{"compound": "MgO", "space_group": "P3m1", "method": "r2SCAN", "elastic tensor component C11 [GPa]": 202, "elastic tensor component C12 [GPa]": 105, "elastic tensor component C13 [GPa]": 83.6, "elastic tensor component C33 [GPa]": 185, "elastic tensor component C44 [GPa]": 53.8, "elastic tensor component C14 [GPa]": -0.1}
{"compound": "Rb3Cu8S6", "space_group": "C2/m", "method": "r2SCAN", "elastic tensor component C44 [GPa]": 15.9, "elastic tensor component C55 [GPa]": 13.0, "elastic tensor component C66 [GPa]": 18.2, "elastic tensor component C15 [GPa]": 2.1, "elastic tensor component C25 [GPa]": 3.4, "elastic tensor component C35 [GPa]": 9.1}
{"compound": "Mo2NCl8", "space_group": "P2/c", "method": "r2SCAN+U+rVV10", "elastic tensor component C46 [GPa]": -0.9}
{"compound": "VFeGa", "space_group": "I4mm", "method": "r2SCAN", "elastic tensor component C11 [GPa]": 192, "elastic tensor component C12 [GPa]": 71.9, "elastic tensor component C13 [GPa]": 112, "elastic tensor component C33 [GPa]": 177, "elastic tensor component C44 [GPa]": 96.9, "elastic tensor component C66 [GPa]": 133}
{"compound": "BaZn2Al3", "space_group": "P6/mmm", "method": "r2SCAN", "elastic tensor component C11 [GPa]": 105, "elastic tensor component C12 [GPa]": 26.5, "elastic tensor component C13 [GPa]": 40.4, "elastic tensor component C33 [GPa]": 120, "elastic tensor component C44 [GPa]": 42.7}
{"compound": "C2H8CdCl2N4S2", "space_group": "Pmn21", "method": "r2SCAN+rVV10", "elastic tensor component C11 [GPa]": 49.9, "elastic tensor component C12 [GPa]": 16.9, "elastic tensor component C13 [GPa]": 11.9, "elastic tensor component C22 [GPa]": 48.9, "elastic tensor component C23 [GPa]": 5.6, "elastic tensor component C33 [GPa]": 21.8}
{"compound": "YMn3Si2", "space_group": "C2/m", "method": "r2SCAN", "elastic tensor component C46 [GPa]": 6.7}
{"compound": "Rh4Ir5Pt", "space_group": "C2/m", "method": "r2SCAN", "elastic tensor component C44 [GPa]": 212, "elastic tensor component C55 [GPa]": 206, "elastic tensor component C66 [GPa]": 155, "elastic tensor component C15 [GPa]": -13.6, "elastic tensor component C25 [GPa]": -21.1, "elastic tensor component C35 [GPa]": 34.8}
{"compound": "Ba2SrAl2As4", "space_group": "C2/m", "method": "r2SCAN+rVV10", "elastic tensor component C44 [GPa]": 17.8, "elastic tensor component C55 [GPa]": 21.0, "elastic tensor component C66 [GPa]": 30.5, "elastic tensor component C15 [GPa]": 4.2, "elastic tensor component C25 [GPa]": -0.2, "elastic tensor component C35 [GPa]": 9.4}
{"compound": "Ba2Co3F10", "space_group": "C2/m", "method": "r2SCAN+U", "elastic tensor component C46 [GPa]": 1.6}
{"compound": "FeCo2Ge4", "space_group": "C2/m", "method": "r2SCAN", "elastic tensor component C44 [GPa]": 80.4, "elastic tensor component C55 [GPa]": 85.9, "elastic tensor component C66 [GPa]": 96.7, "elastic tensor component C15 [GPa]": -33.5, "elastic tensor component C25 [GPa]": -5.1, "elastic tensor component C35 [GPa]": 33.8}
{"compound": "CaNi2Ga3", "space_group": "Cmcm", "method": "r2SCAN", "elastic tensor component C44 [GPa]": 63.7, "elastic tensor component C55 [GPa]": 49.5, "elastic tensor component C66 [GPa]": 36.1}
{"compound": "Sr6Cr2RuO12", "space_group": "P-1", "method": "r2SCAN+U", "elastic tensor component C44 [GPa]": 78.0, "elastic tensor component C55 [GPa]": 90.2, "elastic tensor component C66 [GPa]": 74.2, "elastic tensor component C14 [GPa]": -1.2, "elastic tensor component C15 [GPa]": -1.1, "elastic tensor component C16 [GPa]": 0.4}
{"compound": "YZrZn3", "space_group": "Cmcm", "method": "r2SCAN", "elastic tensor component C11 [GPa]": 115, "elastic tensor component C12 [GPa]": 58.2, "elastic tensor component C13 [GPa]": 65.9, "elastic tensor component C22 [GPa]": 167, "elastic tensor component C23 [GPa]": 55.4, "elastic tensor component C33 [GPa]": 169}
{"compound": "BaAg2Ga5", "space_group": "Immm", "method": "r2SCAN", "elastic tensor component C11 [GPa]": 72.7, "elastic tensor component C12 [GPa]": 47.6, "elastic tensor component C13 [GPa]": 40.3, "elastic tensor component C22 [GPa]": 118, "elastic tensor component C23 [GPa]": 36.8, "elastic tensor component C33 [GPa]": 102}
{"compound": "K3BiO4", "space_group": "P-1", "method": "r2SCAN", "elastic tensor component C45 [GPa]": 5.3, "elastic tensor component C46 [GPa]": 2.6, "elastic tensor component C56 [GPa]": 1.4}